## Mg6RhGa12 in R-3
r²SCAN results
reflectance (450 nm): 75 %
reflectance (550 nm): 76 %
reflectance (633 nm): 76 %
reflectance (650 nm): 77 %

## TaAl28 in I-43m
r²SCAN results
reflectance (450 nm): 87 %
reflectance (550 nm): 87 %
reflectance (633 nm): 87 %
reflectance (650 nm): 87 %

## HfZr2Ru5B2 in P4/mbm
r²SCAN results
reflectance (450 nm): 56 %
reflectance (550 nm): 52 %
reflectance (633 nm): 48 %
reflectance (650 nm): 47 %

## NiAu2Bi4 in R-3m
r²SCAN+rVV10 results
reflectance (450 nm): 69 %
reflectance (550 nm): 69 %
reflectance (633 nm): 70 %
reflectance (650 nm): 70 %

## LaIr2Ge in I41/amd
r²SCAN results
reflectance (450 nm): 50 %
reflectance (550 nm): 52 %
reflectance (633 nm): 51 %
reflectance (650 nm): 51 %

## Pd8Ga2Ge in C2/m
r²SCAN results
reflectance (450 nm): 50 %
reflectance (550 nm): 56 %
reflectance (633 nm): 59 %
reflectance (650 nm): 59 %

## Ag2Au4In3 in C2/m
r²SCAN results
reflectance (450 nm): 75 %
reflectance (550 nm): 76 %
reflectance (633 nm): 75 %
reflectance (650 nm): 75 %

## La2Rh2In in P4/mbm
r²SCAN results
reflectance (450 nm): 52 %
reflectance (550 nm): 55 %
reflectance (633 nm): 57 %
reflectance (650 nm): 58 %